According to r2SCAN+rVV10, InAuLa2Te5 (No. 36) has a volume of the unit cell (36 atoms) of 1151 Å³.
At the DFT-HSE06 level, SnHf2N MAX phase (No. 194) shows a volume of the unit cell of 133.0 Å³, a number of formula units Z of 2 and a volume per atom of 16.63 Å³.
According to DFT-HSE06, CuRb5Sb2 (No. 166) has a unit-cell volume (hexagonal axes) of 976.0 Å³ and a number of atoms in the cell of 24.
According to PET-OMat-S (machine-learned potential), Ru4Mo (No. 187) has a cell volume V of 141.6 Å³ and a number of atoms in the cell of 10.
At the vdW-DF2 level, rhombohedral Sb2Te3 (R-3m) shows a cell volume (hexagonal axes, Z = 3) of 568.5 Å³ and a volume per atom of 37.90 Å³.
According to MACE-MPA-0 (machine-learned potential), Hf3Ge4 (No. 63) has a unit-cell volume of 511.3 Å³ and a number of atoms in the cell of 28.
According to r2SCAN+U, NbNpO4 (No. 15) has a volume of the unit cell (Z = 4) of 323.3 Å³ and a volume per atom of 13.47 Å³.
According to DFT-r2SCAN, WCu2O4 (No. 15) has a unit-cell volume (28 atoms) of 352.0 Å³ and a volume per atom of 12.57 Å³.
At the r2SCAN+U level, Na3CrO4 (P21) shows a volume of the unit cell of 233.4 Å³ and a number of atoms in the cell of 16.
According to r2SCAN+D3(BJ), AlInZnO4 (No. 160) has a unit cell volume (hexagonal axes, Z = 3) of 232.8 Å³ and a volume per atom of 11.08 Å³.
At the DFT-r2SCAN level, TeO3 (No. 74) shows a cell volume of 194.7 Å³, a number of atoms in the cell of 16 and a volume per atom of 12.17 Å³.
According to MACE-MPA-0 (machine-learned potential), GeSc2Se4 (I-4m2) has a unit cell volume of 335.3 Å³ and a number of formula units Z of 2.
At the DFT-r2SCAN level, GaInSbAs (No. 8) shows a unit cell volume of 459.8 Å³ and a number of atoms in the cell of 16.
At the PBE+D3(BJ) level, BiSbTe3 (No. 12) shows a unit cell volume of 648.0 Å³, a number of formula units Z of 4 and a volume per atom of 32.40 Å³.
According to r2SCANh, 2-MnP4 (No. 2) has a conventional cell volume of 143.7 Å³, a number of formula units Z of 2 and a volume per atom of 14.37 Å³.
At the DFT-HSE06 level, Ni11Fe2O14 (P-1) shows a cell volume (Z = 1) of 254.3 Å³ and a volume per atom of 9.420 Å³.